Computed values

- tetragonal K2AuH5 [I4mm, tetragonal]: DFT (r2SCAN) electron effective mass in the ab plane 0.66 m_0, effective mass of electrons along the crystallographic c axis 1.1 m_0
- orthorhombic Sc2VO5 [Pna21, orthorhombic]: r2SCAN+U effective mass of electrons along the crystallographic c axis 1.1 m_0, electron effective mass along a 28 m_0
- orthorhombic Fe2TiO5 [Cmc21, orthorhombic]: r2SCAN+U electron effective mass along a 9.9 m_0, electron effective mass along [010] 31 m_0, effective mass of electrons along the crystallographic c axis 41 m_0
- tetragonal Sr8As5H [I-4, tetragonal]: r2SCAN+rVV10 electron effective mass in the ab plane 2.4 m_0, effective mass of electrons along the crystallographic c axis 1.4 m_0
- monoclinic NaLiAc2Te4 [P2/m, monoclinic]: r2SCAN+rVV10 conduction-band effective mass at 10° from [10−1] 0.42 m_0, electron effective mass along [010] 0.46 m_0, conduction-band effective mass at 13° from [101] 0.49 m_0
- orthorhombic Fr2AgF4 [Cmce, orthorhombic]: DFT (r2SCAN) effective mass of electrons along the crystallographic c axis 2.0 m_0, electron effective mass along [010] 2.0 m_0, electron effective mass along a 31 m_0
- tetragonal RbMnAs [P4/nmm, tetragonal]: r2SCAN+rVV10 electron effective mass in the ab plane 0.29 m_0, effective mass of electrons along the crystallographic c axis 0.36 m_0
- monoclinic K2OsBr6 [C2/m, monoclinic]: r2SCAN+rVV10 m_n* at 2° to the bc-plane normal 3.7 m_0, electron effective mass at 2° from the c axis 7.0 m_0, electron effective mass along [010] 9.1 m_0
- orthorhombic NaLiGeBr4 [Imma, orthorhombic]: r2SCAN+rVV10 electron effective mass along [010] 0.29 m_0, electron effective mass along a 0.92 m_0, effective mass of electrons along the crystallographic c axis 1.3 m_0
- hexagonal CeHBrCl [P63mc, hexagonal]: r2SCAN+rVV10 electron effective mass in the ab plane 23 m_0
- monoclinic C8H12Br2O4 [P21/c, monoclinic]: r2SCAN+rVV10 conduction-band effective mass at 15° from the a axis 3.5 m_0, electron effective mass at 15° from the normal to the ab plane 10 m_0, electron effective mass along [010] 18 m_0
- monoclinic Cu2C5NH4SBr [Pc, monoclinic]: DFT (r2SCAN) electron effective mass at 2° from the c axis 2.0 m_0, electron effective mass along [010] 2.1 m_0, m_n* at 2° to the bc-plane normal 3.7 m_0